DFT results

Calculations on SnV3O8 [P1] with GW (G0W0@r2SCAN) yield a VBM splitting between the two spin channels of 2.44 eV, a separation of the spin-resolved conduction band edges E_c↑ and E_c↓ of 0.44 eV, a renormalisation factor Z at the valence-band maximum of 0.62 and a Z_CBM of 0.64.

Calculations on La₂CuCoO₆ [R3̄] with GW (G0W0@r2SCAN) yield a VBM splitting between the two spin channels of 0.00 eV, a separation of the spin-resolved conduction band edges E_c↑ and E_c↓ of 0.03 eV, a renormalisation factor Z at the valence-band maximum of 0.60 and a Z_CBM of 0.58.

Calculations on Ca2Mo3O8 [P-1] with GW (G0W0@r2SCAN) yield a VBM splitting between the two spin channels of 0.18 eV, a separation of the spin-resolved conduction band edges E_c↑ and E_c↓ of 0.05 eV, a renormalisation factor Z at the valence-band maximum of 0.69 and a Z_CBM of 0.69.

Calculations on CuCrF₆ [R3̄] with GW (G0W0@r2SCAN) yield a VBM splitting between the two spin channels of 1.91 eV, a separation of the spin-resolved conduction band edges E_c↑ and E_c↓ of 2.88 eV, a renormalisation factor Z at the valence-band maximum of 0.51 and a Z_CBM of 0.50.